First-principles data

Co3Te8 [R-3] | r2SCAN (remark: the magnetic order is undecided) | net magnetic moment: 0.97 μB/formula unit